Computed values

ordered K0.5Li0.5BeP in C2/m was studied in DFT (PBEsol), where its volume equals 16.6 Å³ per atom.